SnMnO4 (P21/c)
functional: MACE-MPA-0 (machine-learned potential)
atomic volume: 11.2 Å^3/atom

Bi2CdS4 (C2/m)
functional: B3LYP
calculated VBM–CBM gap: 2.68 eV

NbW2Si6 (C222)
functional: DFT-r2SCAN
electric field gradient Vzz at Nb: -3.73 ×10²¹ V/m²
asymmetry parameter of the electric field gradient at Nb: 0.37
absolute value of the nuclear quadrupole coupling constant of niobium: 28.9 MHz
highest nuclear quadrupole resonance frequency of niobium: 4.76 MHz
electric field gradient Vzz at W: -7.82 ×10²¹ V/m²
asymmetry parameter of the electric field gradient at W: 0.48

VCoPdPt (I-4m2)
functional: DFT-r2SCAN
single-crystal elastic constant C11: 263 GPa
single-crystal elastic constant C12: 158 GPa
single-crystal elastic constant C13: 150 GPa
single-crystal elastic constant C33: 299 GPa
single-crystal elastic constant C44: 131 GPa
single-crystal elastic constant C66: 136 GPa

Ca3RuC4 (C2/m)
functional: DFT-r2SCAN
single-crystal elastic constant C11: 165 GPa
single-crystal elastic constant C12: 13.0 GPa
single-crystal elastic constant C13: 85.7 GPa
single-crystal elastic constant C22: 128 GPa
single-crystal elastic constant C23: 38.8 GPa
single-crystal elastic constant C33: 129 GPa

K2NaInAs2 (Ibam)
functional: r²SCAN+rVV10
relative change in cell parameter a (%) for a relative volume change of 1%: 0.37
percent change in lattice parameter b per 1% change in volume: 0.31
axial strain εc (%) at a volume strain of 1%: 0.32

NiZnSi (Pnma)
functional: DFT-r2SCAN
mean Bader charge on nickel atoms: -0.58 e
mean Bader charge on zinc atoms: 0.39 e
mean Bader charge on silicon atoms: 0.19 e

LaAuOTe (Cmme)
functional: DFT-r2SCAN
phonon contribution to the Helmholtz free energy (T = 50 K): 28 meV per atom
phonon contribution to the Helmholtz free energy (T = 100 K): 21 meV per atom
phonon contribution to the Helmholtz free energy (T = 298 K): -41 meV per atom
phonon contribution to the Helmholtz free energy (T = 600 K): -195 meV per atom
phonon contribution to the Helmholtz free energy (T = 1000 K): -459 meV per atom

BaNpO2(PO4)·H2O (P21/c)
functional: DFT-r2SCAN
ρ: 5.51 g/cc

ZnHfO3 (Pnma)
functional: OFR2
atomic volume: 11.1 Å^3/atom

Sc4NiZnGa2 (R-3m)
functional: DFT-r2SCAN
4s orbital population per Ga atom (occupied states): 1.3
EF-referenced center of mass of the occupied Ga 4s partial DOS: -6.75 eV
4p orbital population per Ga atom (occupied states): 2.9
EF-referenced center of mass of the occupied Ga 4p partial DOS: -2.36 eV

B20-type RhGe, conduction-band electrons
functional: r²SCAN + spin-orbit coupling
remark: The undoped crystal's own electrons and holes change the coefficient by 10 μV/K or more up to 10²¹ per cm³ at 300 K, up to 10²¹ at 600 K and up to 10²¹ at 900 K, and the second set's often at heavier doping and lower temperature too. Those values, of which some even have their sign reversed, hang on the overlap, and on giving electrons and holes the same relaxation time. HSE06 gives these bands no gap
thermopower S with 1e+18 carriers/cm³ at room temperature: 19 μV K⁻¹
thermopower S with 1e+19 carriers/cm³ at room temperature: 19 μV K⁻¹
thermopower S with 1e+20 carriers/cm³ at room temperature: 16 μV K⁻¹
thermopower S with 1e+21 carriers/cm³ at room temperature: -13 μV K⁻¹

La6P5 (C2/m)
functional: r²SCAN+rVV10
magnetic moment per atom: 0.10 μB per atom

Ta2CoB2 (P4/mbm)
functional: DFT-r2SCAN
formation energy from the elements: -0.70 eV atom⁻¹

W4GaGe (P4/mmm)
functional: DFT-r2SCAN
bulk resistivity × MFP, c direction: 7.787 10⁻¹⁶ Ω m²

RuPt (P4/mmm)
functional: HSEsol
lowest zone-centre optic mode frequency (negative when imaginary): 168.9 cm^-1

CaLaNi17 (R3m)
functional: DFT-r2SCAN
μ_Ca: -0.06 Bohr magnetons
μ_La: -0.12 Bohr magnetons

Zr2Ni2Si (Immm)
functional: DFT-HSE06
electronic density of states near the Fermi level (within about 0.2 eV): 0.601 states/eV per atom

Nb3Si2 (P4/mbm)
functional: DFT-r2SCAN
unscreened Drude plasma energy: 4.07 eV
smallest eigenvalue of the unscreened plasma frequency tensor: 3.04 eV
lowest bulk plasmon energy: 20.56 eV
localised surface plasmon Q factor (−ε1/ε2) for 633 nm light: 0.00
total solar absorptance of an opaque surface: 43 %
daylight transmittance of a 10 nm film: 24 %

YSb on top of Si(100)
functional: r²SCAN with HSE06 band edges
remark: this method failed its lab check
n-type SBH: 0.66 eV
p-type SBH: 0.46 eV

GaB4As2P2Sb (P1)
functional: DFT (LDA)
remark: doubtful: it includes the strain energy of another functional's geometry
formation energy from the elements: -0.06 eV atom⁻¹

BaSrAuN (Cmcm)
functional: r²SCAN+rVV10
effective mass of electrons along the crystallographic a axis: 0.29 mₑ
me* along b: 0.43 mₑ
electron mass parallel to the c-axis: 0.79 mₑ

NaBa4Sb3O12 (Im-3m), nitrogen on the oxygen site (NO), 12d site (0.25, 0, 0.5)
functional: r²SCAN with HSE06 band edges
zero-phonon line (ZPL) for hole capture at q = -1: 2.00 eV
E_rel (h⁺ capture at q = -1): 1.02 eV
average vibrational quantum for hole capture by a center of charge -1: 42 meV
lower-bound estimate of the Huang–Rhys parameter S for hole trapping in charge state -1: 24.5
classical barrier for nonradiative hole capture in charge state -1: 0.24 eV
luminescence band maximum for radiative capture of a hole by the defect with charge -1: 0.99 eV

SrCuZn (C2/m)
functional: DFT-r2SCAN
4d-projected local density of states at the Fermi level per eV per strontium atom: 0.80
3d-projected local density of states at the Fermi level per eV per copper atom: 0.087
3d-projected local density of states at the Fermi level per eV per zinc atom: 0.006

CuAuSe4 (P21/m), iodine on the selenium site (ISe), 2e Wyckoff site, (x, y, z) = (0.65, 0.25, 0.07)
functional: DFT-HSE06
remark: further charges may be stable
ε(0/+1) − Ev: 0.47 eV
Ec − ε(0/+1): 0.02 eV

ScNiRhSn (F-43m)
functional: DFT-r2SCAN
unscreened Drude plasma energy: 3.33 eV
smallest eigenvalue of the unscreened plasma frequency tensor: 3.07 eV
lowest bulk plasmon energy: 14.28 eV
total solar absorptance of an opaque surface: 48 %
daylight transmittance of a 10 nm film: 30 %
average interband contribution to Im(ε) in the 800–2500 nm range: 24

Li3Tl (Fm-3m)
functional: DFT-PBEsol
lowest zone-centre optic mode frequency (negative when imaginary): 186.9 cm^-1

TiRuIrAl (F-43m)
functional: MACE-MPA-0 (machine-learned potential)
lowest zone-centre optic mode frequency (negative when imaginary): 192.2 cm^-1

ludwigite-type Ni2AlO2(BO3)
functional: DFT-HSE06
magnitude of the largest Ni magnetic moment within atomic spheres: 1.70 Bohr magnetons
magnitude of the largest O magnetic moment within atomic spheres: 0.12 Bohr magnetons

Zr2Te (C2/m)
functional: DFT-r2SCAN
bulk modulus B: 70 GPa

VRu3(10-10) surface (P63/mmc), t_film = 9.3 Å
functional: DFT-r2SCAN
average nearest-neighbor distance ⟨dNN⟩: 2.559 Å
height difference between the highest and lowest nuclei in the film: 7.588 Å
shortest interatomic distance: 2.528 Å

TiVInC (P63mc)
functional: DFT-r2SCAN
phonon-limited in-plane resistivity ρab at room temperature: 43.77 μΩ-cm
ρc (phonon-limited, 300 K): 50.31 μΩ-cm
EPC constant λ: 0.550
electronic mean free path ℓ at room temperature: 8.532 nm